Computed values

CaTcF6 in R-3 by r2SCAN meta-GGA → formation enthalpy -2.90 eV/atom
BaAu2O4 in I41/a by r2SCAN meta-GGA → magnitude of the O quadrupole coupling constant 8.97 MHz, highest NQR transition frequency for O 2.45 MHz
Y2AuCu in Amm2 by DFT-LDA → formation enthalpy -0.58 eV/atom
ScGaS3 in Cmc2_1 by r²SCAN+rVV10 → interlayer slip barrier per unit area 2.86 meV/Å^2
BaZnGa2Al in I-4m2 by DFT (PBEsol) → basal-plane ρλ 16.32 10⁻¹⁶ Ω m², bulk resistivity × MFP, c direction 19.37 10⁻¹⁶ Ω m², Voigt-Reuss-Hill Poisson ratio ν_VRH 0.211, isotropic aggregate V_P 4.435 km/s, isotropic aggregate V_S 2.684 km/s, Debye temperature derived from elastic moduli 318.0 K
C30H44S4 in P-1 by r²SCAN+rVV10 → E_above_hull 77 meV/atom, E_coh per atom 4.55 eV/atom, crystal density 1.31 g/cm3
Ba2NdMoO6 in C2/m by r²SCAN+U (remark: 4f levels left out; 4f moments left out) → hydrostatic pressure coefficient of the energy gap -5.6 meV/GPa, computed derivative of the band gap with respect to ln V 0.74 eV, computed direct-gap volume deformation potential a_V -0.45 eV, log-log slope of magnetic moment versus volume 0.38, hydrostatic bulk modulus 133 GPa
Ba2Ga in I4/mmm by vdW-DF3-opt2 → formation enthalpy -0.32 eV/atom
NbO(N2H6)F5·H2O in Pnma by r²SCAN+rVV10 shifted to the HSE06 gap → threshold energy for direct absorption of 1 per micrometer 6.77 eV, computed absorption onset energy minus bandgap 0.10 eV, threshold energy for direct absorption of 10 per micrometer 7.11 eV, absorption coefficient at 589 nm from direct transitions 0.00 per μm, theoretical maximum power conversion efficiency of a 0.5 μm thick solar cell from direct absorption 0.0 %
KCuUSe3 in Cmcm by HSE06 hybrid DFT → computed E_g (direct) 2.21 eV
SrLa2O4 in Fd-3m, electrons by HSE06 + spin-orbit coupling → Seebeck coefficient α for a doping density of 1e+18/cm³ at 600 K -522 μV/K, Seebeck coefficient α for a doping density of 1e+19/cm³ at 600 K -330 μV/K, Seebeck coefficient α for a doping density of 1e+20/cm³ at 600 K -175 μV/K, Seebeck coefficient α for a doping density of 1e+21/cm³ at 600 K -79 μV/K
MgIr4Zn8 in I4/mmm by r2SCAN meta-GGA → unscreened plasma frequency 6.42 eV, Fermi-surface rms average of v_F 9.22 ×10⁵ m/s, ρ_0λ product 11.3 ×10⁻¹⁶ Ω m², smallest principal plasma frequency 5.09 eV, highest plasma frequency ω_p in any direction 6.99 eV, product of resistivity and electron mean free path along the most favourable axis 9.79 ×10⁻¹⁶ Ω m²